DFT results

We ran r²SCAN's bands fitted to HSE06's (with spin-orbit coupling) on SnGa<sub>4</sub>Sb<sub>2</sub>Te (I-4, #82) (temperature: 900, bands: hse06, carriers: electrons, doping: 19) and found that its band gap of the bands used, in HSE06 with spin-orbit coupling is 0.52 eV.
When NiSrC<sub>2</sub> (Amm2, #38) is calculated with r²SCAN shifted to the HSE06 gap, the refractive index at long wavelengths is 3.18, the electronic permittivity is 10.1, the refractive index at 589 nm is 4.61, the birefringence at long wavelengths is 0.686, the birefringence at 589 nm is 0.984 and the onset of direct absorption at 1 per μm is 1.21 eV.
When GaZn<sub>2</sub>Ta (P4/mmm, #123) is calculated with DFT (r2SCAN), the bulk modulus is 148 GPa.
We ran r²SCAN+rVV10 on Ge3As2Te6 (R3m) and found that its states at Fermi level with spin-orbit coupling is 0.05 per eV per atom.